{"compound": "AcRuAsH", "space_group": "P4/nmm", "method": "r²SCAN", "nearest neighbours (Ru–As) [Å]": 2.46, "nearest neighbours (Ac–H) [Å]": 2.58}
{"compound": "CTa2Te2", "space_group": "P-3m1, #164", "method": "r²SCAN+rVV10", "nearest neighbours (Ta–C) [Å]": 2.26, "nearest neighbours (Ta–Te) [Å]": 2.81}